At the r2SCAN level, Mg2ZnGa3 in Fmmm shows a dip position in the reflection spectrum of 410 nm and a dip reflectance of 65 %.

According to r2SCAN, NiCoN in P4/mmm, #123 (elements: metals) has a minimum site-exchange energy of two unlike atoms of 0.16 eV.